With revTPSS, we obtain for blue bronze K3Mo10O30 a net moment of 0.00 μB/atom.

With r²SCAN, we obtain for Li3Rh2PuS6 (C2/m) a net moment of 0.00 μB/atom.

With LDA (VWN), we obtain for Mn2FeIn (P4/mmm) a net moment of 1.70 μB/atom.

Calculations on monoclinic wolframite-type CuWO4 with r²SCAN yield a net moment of 0.00 μB/atom.

Calculations on Sc2InSn (P4/mmm) with r²SCAN yield a net moment of 0.00 μB/atom.

Calculations on EuI2F (P63/mmc) with r²SCAN+rVV10 yield a net moment of 1.52 μB/atom.

Calculations on HfSbTe (Immm) with HSE yield a net moment of 0.00 μB/atom.

With GGA-PBEsol, we obtain for MgTa3Fe8 (R3m) a net moment of 0.94 μB/atom.

With HISS, we obtain for FePtNi2 (F222) a net moment of 1.42 μB/atom.

Calculations on LiFe3O4 (P-1) with r²SCAN+U yield a net moment of 0.00 μB/atom.

Calculations on Ti5Si2N8 (P-3m1) with r²SCAN yield a net moment of 0.00 μB/atom.

Calculations on TaRu27Si26 (Pm-3m) with r²SCAN yield a net moment of 0.00 μB/atom.

Calculations on Ti2ZrMoSe8 (P2/m) with r²SCAN+rVV10 yield a net moment of 0.17 μB/atom.

Calculations on Ru3Si (Fm-3m) with BLYP yield a net moment of 0.40 μB/atom.

With r²SCAN, we obtain for the (001) surface of HfTi2VO8 (Immm) (9.9 Å film) a net moment of 0.08 μB/atom.

With r²SCAN+rVV10, we obtain for V3PdSb3 (P21/c) (remark: the magnetic order is undecided) a net moment of 0.00 μB/atom.